Formula & Symmetry & Case & Method & Result \\
\hline
Ca5Bi3O & I4/mcm & - & r2SCAN+rVV10 & nearest-neighbour Ca–O distance 2.21 Å; nearest-neighbour Ca–Bi distance 3.18 Å \\
CaB$_4$S$_7$ & Pmn2$_1$ & substitutional iron on the calcium site (FeCa) & r2SCAN with HSE06 band edges & zero-phonon line energy E$_{ZPL}$ for capture of a hole by the defect with charge -1 2.47 eV; Franck–Condon shift for hole capture at charge -1 0.37 eV; avg. phonon energy (h⁺ capture at q = -1) 42 meV; Huang–Rhys factor (lower bound) for hole capture in the -1 charge state 8.9; classical energy barrier for hole capture by multiphonon emission at charge -1 2.96 eV; PL band maximum ħω_max for radiative capture of a VBM hole in charge state -1 2.10 eV \\